At the r2SCAN level, Au3InBi2 (I4/mmm) shows a unit cell volume of 298.1 Å³, a number of atoms in the cell of 12 and a volume per atom of 24.84 Å³. At the PBE level, SnGeSi2O8 (Cmm2) shows a unit cell volume (24 atoms) of 229.5 Å³ and a volume per atom of 9.561 Å³. At the HSE06+D3 level, β-oxygen (O) (remark: doubtful: the pseudopotential, basis or grid may have caused an error) shows a unit cell volume (hexagonal axes) of 114.7 Å³, a number of atoms in the cell of 6 and a volume per atom of 19.12 Å³. According to LDA, Fe3Ni3Au2 (P2/m) has a unit cell volume of 97.26 Å³ and a number of atoms in the cell of 8. According to MS2, Ba2TiSnO6 (Fm-3m) has a unit cell volume (40 atoms) of 535.5 Å³. At the r2SCAN level, Mn2Al5Ge5 (Cmcm) shows a unit cell volume (Z = 4) of 787.7 Å³. According to PBE, Cu2MnTiS4 (I-42m) (remark: not the ground state) has a unit cell volume (Z = 2) of 316.1 Å³. According to r2SCAN, Li11AgF12 (Pmmm) has a unit cell volume (Z = 1) of 210.2 Å³. According to PET-OMat-S (machine-learned potential), PdNi3Si4 (Pm) has a unit cell volume of 103.0 Å³ and a number of atoms in the cell of 8. According to SevenNet-l3i5 (machine-learned potential), Sc6MgCdC2 (Fm-3m) has a unit cell volume of 767.2 Å³ and a number of formula units Z of 4. According to r2SCAN, LuScFe6B4 (P6/mmm) has a unit cell volume of 130.9 Å³ and a number of formula units Z of 1. According to MACE-MPA-0 (machine-learned potential), 1T-LiTiS2 (P-3m1) has a unit cell volume of 63.94 Å³ and a number of atoms in the cell of 4. At the r2SCAN level, Ba3Mg3Pd3ZnCd2 (Cm) shows a unit cell volume (24 atoms) of 667.6 Å³ and a volume per atom of 27.81 Å³. At the TM level, NbMoN2 (P-6m2) shows a unit cell volume of 41.80 Å³ and a number of atoms in the cell of 4. According to r2SCAN, LiY2Os (Fm-3m) has a unit cell volume of 333.3 Å³ and a number of formula units Z of 4. At the r2SCAN+rVV10 level, PbHf2SnSe2S4 (Pmn21) shows a unit cell volume (Z = 2) of 489.0 Å³. At the HSE06 level, Ga2SeSTe (Cc) shows a unit cell volume of 554.4 Å³ and a number of atoms in the cell of 20. According to HSE06, CaPdBN (P4/nmm) has a unit cell volume of 108.5 Å³ and a number of formula units Z of 2. At the PBEsol level, NbMoCr3C2 (Cm) shows a unit cell volume of 147.5 Å³ and a number of formula units Z of 2. At the r2SCAN level, Pd2CuSi4 (R-3m) shows a unit cell volume (hexagonal axes) of 318.4 Å³ and a number of atoms in the cell of 21. According to r2SCAN, CsNa2BO3 (Pmmn) has a unit cell volume (14 atoms) of 201.2 Å³ and a volume per atom of 14.37 Å³. At the r2SCAN+rVV10 level, C7H5Bi (Pc) shows a unit cell volume (Z = 2) of 304.9 Å³. According to r2SCAN, LaCoSi2 (Cmcm) has a unit cell volume (16 atoms) of 287.5 Å³. At the MACE-MPA-0 (machine-learned potential) level, Na2Au (I4/mcm) shows a unit cell volume of 312.5 Å³ and a number of atoms in the cell of 12.